Formula  Space group  System  Functional  Result
CuAlGe2O6  R3  under 8 GPa pressure  DFT-PBEsol  lowest zone-center optical phonon frequency (negative if imaginary) 112.7 cm⁻¹
VMnPd3  C2/c  -  DFT-r2SCAN  unscreened plasma frequency 2.36 eV; rms band velocity at the Fermi level 2.38 ×10⁵ m/s; bulk resistivity × electron mean free path 23.7 ×10⁻¹⁶ Ω m²; smallest principal plasma frequency 2.09 eV; plasma frequency along the direction where it is highest 2.75 eV; resistivity–mean free path product along the best axis 19.8 ×10⁻¹⁶ Ω m²
InAlBAs3  Pmn21  -  HSE03  theoretical bandgap 0.9 eV
Sb2InSn  P4/mmm  -  optB88-vdW  V/N 30 Å³ per atom
K2TlIrBr6  R-3  -  r2SCAN with spin–orbit coupling  valence-band spin splitting 0.00 meV; valence-band spin-splitting strength αv 0.00 eV Å; spin splitting of the conduction band 0.00 meV; spin-splitting parameter α of the conduction band 0.00 eV Å
Sn3GeSi10  Cm  Ga dopant on a Si site (Ga_Si) (site 9 of 10), 1 in every 50 substituted  optPBE-vdW  N(E) within ~0.4 eV of EF 0.068 states/eV per atom
La3InS6  P21212  -  DFT-r2SCAN  electron effective mass me* along the c direction 0.44 m0; electron effective mass along the a axis 0.70 m0; effective electron mass in the b direction 1.5 m0
Bi3PtO7  C2221  -  DFT-r2SCAN  theoretical bandgap 0.0 eV
RbHgGaF6  P312  -  DFT-PBEsol  ΔEf -2.3 eV atom⁻¹
CaCrGe2O6  P21/c  -  DFT-HSE06  theoretical minimum direct band gap 2.09 eV
Co2Mn3Ti(PO4)6  P1  -  r2SCAN+U  net magnetization 0.1 μ_B/atom
MgCuZn2Se4  I-42m  -1% strain applied along the [100] axis  DFT-r2SCAN  lattice parameter c 11.58 Å; D_calc 4.829 g/cm3; mean nearest-neighbor separation 2.431 Å; minimum first-shell coordination distance d_min of Cu 2.398 Å; longest Cu bond length in the first coordination shell 2.398 Å; mean ε_trans 0.461 %
elpasolite Cs2NaLuF6  -  -  DFT-r2SCAN  V/N 18 Å³ per atom
Y2AuAl2  P4/mbm  -  DFT-r2SCAN  D(EF) 0.66 per eV per atom
CuMgVO4  Cmcm  -  DFT-r2SCAN  convex hull distance ΔE_hull 19 meV per atom; crystal binding energy relative to isolated atoms 5.37 eV atom⁻¹; D_calc 4.39 g/cm3
La6Ir2Se3S  C2/m  -  r2SCAN+rVV10  (ρλ)_max (worst transport axis) 56.5 ×10⁻¹⁶ Ω m²
TiPdAgAl  F-43m  -  DFT-r2SCAN  orbital-resolved DOS at EF for Ti 3d (eV⁻¹ per Ti atom) 1.22; orbital-resolved DOS at EF for Pd 4d (eV⁻¹ per Pd atom) 0.19; orbital-resolved DOS at EF for Ag 4d (eV⁻¹ per Ag atom) 0.098; orbital-resolved DOS at EF for Al 3p (eV⁻¹ per Al atom) 0.26
RbScSbH  P3m1  -  DFT-HSE06  unit-cell parameter a 4.747 Å; lattice parameter c 6.497 Å; D_calc 3.317 g/cm3; mean nearest-neighbor separation 2.393 Å; mean Sc NN distance 1.894 Å
MnNpTiO6  P-31c  -  r2SCAN+U  modulus of the Mn atomic spin moment with SO coupling 4.30 μ_B; modulus of the Np atomic spin moment with SO coupling 1.03 μ_B; total spin moment M_spin with spin–orbit coupling (SOC) 5.93 μB per formula unit
AlSb/InxGa1−xAs (x = 0.9375) grown on InAs(001)  -  -  HSE06 with spin–orbit coupling  CBO (In0.9375Ga0.0625As relative to AlSb) -1.365 eV; VBO (AlSb relative to In0.9375Ga0.0625As) 0.223 eV; theoretical Eg(AlSb) 1.419 eV; theoretical Eg(In0.9375Ga0.0625As) 0.277 eV
SrPtO3  P63mc  -  DFT-r2SCAN  energy separation between the two highest valence bands 0.11 eV
SrCaTe2  R-3m  electron carriers  HSE06 with spin–orbit coupling  absolute Seebeck coefficient S(T = 600 K) at doping level N = 1e+18 cm⁻³ -568 uV/K; absolute Seebeck coefficient S(T = 600 K) at doping level N = 1e+19 cm⁻³ -371 uV/K; absolute Seebeck coefficient S(T = 600 K) at doping level N = 1e+20 cm⁻³ -184 uV/K; absolute Seebeck coefficient S(T = 600 K) at doping level N = 1e+21 cm⁻³ -55 uV/K
Ca3AlN3  P21/c  -  DFT-r2SCAN  mean vibrational wavenumber of the Ca sublattice 216 cm⁻¹; mean vibrational wavenumber of the Al sublattice 426 cm⁻¹; mean vibrational wavenumber of the N sublattice 434 cm⁻¹
Ba2PdPH  P21/m  (010) face, film 8.8 angstroms in thickness  DFT-PBEsol  surface electron affinity χ 1.7 eV